Calculated properties

1. BaSnSi2O6 (space group Cmcm, #63): HSE calculated minimum direct band gap 4.99 eV, calculated band-gap energy (incl. SOC) 4.63 eV, calculated E_g^dir (with SOC) 4.96 eV
2. Ba2Zn2As2O (space group C2/m, #12): r²SCAN V/N 22.8 A^3/atom
3. Mg3Zn2Ga4 (space group C2/m, #12): r²SCAN average Bader volume per Mg atom 6.8 Å^3, average Bader volume per Zn atom 22.2 Å^3, average Bader volume per Ga atom 24.1 Å^3
4. ZrRhSb (space group F-43m), Zr vacancy: r2SCAN with HSE06 band edges E(2−/1−) - E_VBM 0.61 eV, E_CBM - E(2−/1−) 0.92 eV, E(3−/2−) - E_VBM 0.69 eV, E_CBM - E(3−/2−) 0.85 eV
5. Ga2SbAs (space group Pmn21): PET-OMat-S (machine-learned potential) V/N 26.8 A^3/atom
6. MoPt4 (space group I4/m), +0.5% biaxial strain in the (001) plane: r²SCAN softest optical mode frequency at q = 0 (negative if unstable) 110.8 1/cm
7. BaSr2F6 (space group I4/mmm), interstitial F, in the growth that favours it most: r2SCAN with HSE06 band edges ΔH_f (E_F = E_VBM + E_g/2) -1.44 eV
8. Ta3V3B4 (space group Amm2, #38): r²SCAN N(E_F) 0.30 per eV per atom
9. NaLiPd2F6 (space group R3): r2SCAN shifted to the HSE06 gap energy at which direct absorption first reaches 1 per micrometre 3.88 eV, calculated absorption onset relative to the band gap 0.09 eV, energy at which direct absorption first reaches 10 per micrometre 3.91 eV, direct optical absorption coefficient α at λ = 589 nm 0.00 per μm, ideal PCE at 0.5 μm absorber thickness (direct transitions only) 0.1 %
10. VMo2B2 (space group P4/mbm, #127): r²SCAN (remark: metallic, and in good metals electrons carry most of the heat) Wiedemann–Franz electronic thermal conductivity at 300 K 30 W/(m K), K/G 1.47, longitudinal sound velocity v_L 8.47 km/s, v_t 5.05 km/s, mean sound velocity v_m 5.59 km/s, T_D 753 K, lower limit of lattice thermal conductivity 2.1 W/(m K)
11. orthorhombic PdSe2 (space group Pbca, #61): HSE06 with spin–orbit coupling conductivity-to-relaxation-time ratio (undoped, a direction, 300 K) 4.5e-05 ×10¹⁸ per Ω m s, conductivity-to-relaxation-time ratio (undoped, a direction, 600 K) 0.029 ×10¹⁸ per Ω m s, conductivity-to-relaxation-time ratio (undoped, a direction, 900 K) 0.30 ×10¹⁸ per Ω m s, undoped electrical conductivity over relaxation time along the b axis at 300 K 5.8e-05 ×10¹⁸ per Ω m s, undoped electrical conductivity over relaxation time along the b axis at 600 K 0.037 ×10¹⁸ per Ω m s, undoped electrical conductivity over relaxation time along the b axis at 900 K 0.40 ×10¹⁸ per Ω m s
12. W(110) on an YAlO3(100) substrate: r2SCAN+rVV10 separation between the metal and substrate slabs 1.85 Å
13. Cu3AsS4 (space group P-43m, #215): WC density of electronic states g(E) within roughly 0.4 eV on either side of the Fermi level 0.391 states/eV per atom
14. chalcopyrite MgGeAs2, O_As center: r2SCAN with HSE06 band edges E(0/1+) - E_VBM 0.02 eV, E_CBM - E(0/1+) 1.49 eV, E(1−/0) - E_VBM 0.71 eV, E_CBM - E(1−/0) 0.80 eV
15. Zr16AlSi7 (space group I422, #97): r²SCAN G 90 GPa, E 218 GPa
16. Ca8Pd3Au2 (space group Cmmm, #65): r²SCAN N(E_F) 0.39 per eV per atom